Computed values

At the SevenNet-0 (machine-learned potential) level, KRuF₆ (P312) shows a conventional cell volume (Z = 1) of 157.7 Å³ and a volume per atom of 19.71 Å³.
According to PBE, Ga₃P₂As (Imm2) has a conventional cell volume (12 atoms) of 261.0 Å³ and a volume per atom of 21.75 Å³.
According to PBEsol, MgZnTe2 (R3m) has a conventional cell volume (hexagonal axes) of 733.7 Å³ and a number of formula units Z of 6.
At the PBEsol level, NaLa₂Lu₃ (P-3m1) shows a conventional cell volume of 184.7 Å³ and a number of atoms in the cell of 6.
According to r²SCAN+U, FeRh₂O₄ (I4₁/amd) has a conventional cell volume (28 atoms) of 315.3 Å³.
According to r²SCAN+rVV10, AlGaN2 (P3m1) has a conventional cell volume (4 atoms) of 43.49 Å³ and a volume per atom of 10.87 Å³.
At the r2SCAN level, CuBiS₂ (Pnma) shows a conventional cell volume of 352.0 Å³ and a number of formula units Z of 4.
At the HSE06 level, NaBO₂ (I-42d) shows a conventional cell volume of 135.0 Å³, a number of atoms in the cell of 16 and a volume per atom of 8.440 Å³.
At the LAK level, Ag₂Cu₃ (R-3m) shows a conventional cell volume (hexagonal axes, 15 atoms) of 245.6 Å³ and a volume per atom of 16.37 Å³.
According to r2SCAN, monoclinic AlNbO₄ (C2/m) has a conventional cell volume of 282.1 Å³, a number of formula units Z of 4 and a volume per atom of 11.76 Å³.
According to PBEsol, CaNbO₃ (Imma) has a conventional cell volume (20 atoms) of 243.6 Å³.
According to r2SCAN, AgCu2PTe4 (Fmm2) has a conventional cell volume (32 atoms) of 864.6 Å³ and a volume per atom of 27.02 Å³.
At the N12 level, Ta₂WZn (P4/mmm) shows a conventional cell volume of 64.82 Å³, a number of formula units Z of 1 and a volume per atom of 16.21 Å³.
At the r²SCAN+rVV10 level, Tl₄ZnCl₆ (R-3c) shows a conventional cell volume (hexagonal axes, Z = 6) of 1853 Å³.
According to r2SCAN, CsPd₂Si₂ (I4/mmm) has a conventional cell volume of 253.3 Å³, a number of atoms in the cell of 10 and a volume per atom of 25.33 Å³.
At the r2SCAN level, Ac3InO6 (R-3) shows a conventional cell volume (hexagonal axes) of 1102 Å³ and a number of atoms in the cell of 60.
According to SCAN, CsKH2Cl4 (I422) has a conventional cell volume of 429.1 Å³ and a number of formula units Z of 2.
According to HSE06, Mg2Cd2Sn2Se5S (Cm) has a conventional cell volume (24 atoms) of 557.2 Å³.
According to r2SCAN, BiCu(CO3)2 (P21) has a conventional cell volume of 256.2 Å³ and a number of formula units Z of 2.
At the HSE06 level, BeZnSi2As4 (I-42m) shows a conventional cell volume of 321.8 Å³ and a number of formula units Z of 2.
According to optB88-vdW, AlBAs₂ (R3m) has a conventional cell volume (hexagonal axes, Z = 3) of 228.6 Å³.
At the r²SCAN+rVV10 level, PHF₄ (Pnma) shows a conventional cell volume of 282.5 Å³ and a number of atoms in the cell of 24.
At the LDA level, BaPbSn₂Se₆ (P4/mmm) shows a conventional cell volume (Z = 1) of 287.8 Å³ and a volume per atom of 28.78 Å³.
At the r2SCAN level, MgCdSi₂P₄ (I-4) shows a conventional cell volume (16 atoms) of 336.7 Å³.
According to BEEF-vdW, Mg₂CdZnTe₄ (Cm) has a conventional cell volume of 548.9 Å³ and a number of formula units Z of 2.
According to rVV10, Ge₃SbGaTe₆ (R3m) has a conventional cell volume (hexagonal axes, 33 atoms) of 997.1 Å³ and a volume per atom of 30.21 Å³.
According to r²SCAN+rVV10, C₁₅H₁₂N₂O (P2₁) has a conventional cell volume (60 atoms) of 556.8 Å³ and a volume per atom of 9.280 Å³.
At the PET-OMAD-S (machine-learned potential) level, VNiSi (Pnma) shows a conventional cell volume (Z = 4) of 142.4 Å³.
According to r²SCAN+rVV10, In₂TeSe₄ (I4/m) has a conventional cell volume of 398.7 Å³ and a number of formula units Z of 2.
At the PET-MAD-S 1.6 (machine-learned potential) level, TaZrN₂ (P-6) shows a conventional cell volume of 145.3 Å³ and a number of atoms in the cell of 12.
According to PET-MAD-S 1.6 (machine-learned potential), Cd₅Zn₃Se₆Te₂ (R3m) has a conventional cell volume (hexagonal axes, 48 atoms) of 1341 Å³.
At the r2SCAN level, Y₂TaNbO₈ (P2) shows a conventional cell volume of 146.8 Å³ and a number of formula units Z of 1.